Calculated properties

Compound & Space group & Case & Theory & Remark & Surface formation energy [J/m^2] \\
\hline
(001)-oriented Zr3SiC surface & Cmcm, orthorhombic & - & r²SCAN & - & 2.2 \\
nickel boride Ni5B3 & I4/mcm, tetragonal & (213) surface, spin polarization neglected & r²SCAN & - & 2.2 \\
Ti-Zn-Al compound Ti5Zn4Al & P4/mmm, tetragonal & (110) surface, film thickness 4.0 Å & r²SCAN & - & 1.7 \\
(10-12)-oriented magnesium telluride surface & P6422, hexagonal & - & r2SCAN+rVV10 & - & 0.3 \\
BeCdGe2Sb4 & I-4 & (112) surface & r²SCAN & - & 0.5 \\
(11-20)-oriented Nb4AuSiC2 surface & P-6m2, hexagonal & film thickness 7.9 Å & HSEsol & doubtful: it includes the strain energy of another functional's geometry & 2.7 \\
(110)-oriented perovskite-type ScRh3B surface & - & outermost layer half a layer of Rh, subsurface ScRhB & r²SCAN & - & 2.3 \\
barium copper gold antimonide Ba2CuAuSb2 & P-6m2, hexagonal & (11-24) surface, outermost layer Ba2CuAuSb2, subsurface Ba2CuAuSb2 & r2SCAN+rVV10 & - & 0.7 \\
InO(OH) & Pmn21 & (120) surface & r²SCAN & - & 1.0 \\
(101)-oriented MgGaAlSnN4 surface & P-421c, tetragonal & - & r²SCAN & - & 2.2 \\
thorium ruthenium silicide Th2RuSi3 & Imm2, orthorhombic & (103) surface & r²SCAN & - & 1.4 \\
La-Pd-Zn compound La3Pd4Zn4 & Immm, orthorhombic & (011) surface & r²SCAN & - & 1.0 \\
Ho-V-Sn compound HoV6Sn6 & P6/mmm, hexagonal & (10-11) surface, outermost layer 2 Sn, subsurface 3 V & r²SCAN & - & 1.5 \\
scandium nickel antimonide ScNiSb & F-43m, cubic & (110) surface, spin polarization neglected & r²SCAN & - & 0.4 \\
Ni-Pd compound NiPd2 & I4/mmm, tetragonal & (102) surface & r²SCAN & - & 1.7 \\
tantalum niobium oxide Ta2NbO3 & P4/mmm, tetragonal & (111) surface & r²SCAN & - & 2.4 \\
NiPS3 & C2/m & (011) surface, ending in S over S, NiP and S & r2SCAN+rVV10 & - & 0.5 \\
Pd5Te & Cmmm & (010) surface, 11.5 Å film & MACE-MPA-0 (machine-learned potential) & - & 1.6 \\
Sc4TiN5 & I4/mmm & (001) surface & r²SCAN & - & 1.3 \\
Hf2NbGe & P4/mmm & (110) surface, 4.9 Å film & r²SCAN & - & 1.8 \\
(10-2)-oriented C6H4O4N2·H2O surface & P-1, triclinic & - & r2SCAN+rVV10 & - & 0.1 \\
iron cobalt silicide Fe2CoSi & P4/nmm, tetragonal & (112) surface & r²SCAN & - & 2.3 \\
Gd3CdAlS7 & P63 & (11-20) surface, ending in Gd over GdS3, S, Gd and S & r²SCAN & - & 0.7 \\
LaNiBi & F-43m & (110) surface, 11.7 Å film & r2SCAN+rVV10 & - & 1.1 \\